{"formula": "Ba3Ca3SeS5", "sg": "Cm, #8", "xc": "HSE06", "unit-cell volume (24 atoms) [Å³]": 679.7}
{"formula": "B5N2As3", "sg": "R3m, #160", "xc": "PBEsol", "unit cell volume (hexagonal axes, Z = 3) [Å³]": 314.9}
{"formula": "YTaO4", "sg": "Cmmm, #65", "xc": "PBEsol", "conventional cell volume [Å³]": 157.6, "number of formula units Z": 2}
{"formula": "ordered HgTe0.75S0.25", "sg": "P-43m, #215", "xc": "WC", "volume of the conventional unit cell (8 atoms) [Å³]": 250.9}
{"formula": "AgVF6", "sg": "R-3m, #166", "xc": "r2SCAN", "unit cell volume (hexagonal axes) [Å³]": 299.5, "number of formula units Z": 3}
{"formula": "MnAlB", "sg": "P2/m, #10", "xc": "PBEsol", "volume of the unit cell (Z = 2) [Å³]": 64.81}
{"formula": "Ba2Pt2Au2BiAsSb2", "sg": "Pm, #6", "xc": "MS0", "cell volume V [Å³]": 244.5, "number of formula units Z": 1, "volume per atom [Å³]": 24.45}
{"formula": "Ti2MoSn", "sg": "Cmcm, #63", "xc": "r2SCAN", "conventional cell volume (16 atoms) [Å³]": 275.2}
{"formula": "Sr2Zn4AlInSi2", "sg": "C2, #5", "xc": "r2SCAN", "unit cell volume (20 atoms) [Å³]": 407.5, "volume per atom [Å³]": 20.37}
{"formula": "Ti2Ir3Si4", "sg": "Cmce", "xc": "r2SCAN", "conventional cell volume [Å³]": 517.0, "number of formula units Z": 4}
{"formula": "AsSe4SF", "sg": "P1, #1", "xc": "HSE06+D3(BJ)", "volume of the unit cell [Å³]": 168.3, "number of formula units Z": 1}
{"formula": "lorandite (TlAsS2)", "xc": "vdW-DF-cx", "cell volume [Å³]": 802.2, "number of atoms in the cell": 32, "volume per atom [Å³]": 25.07}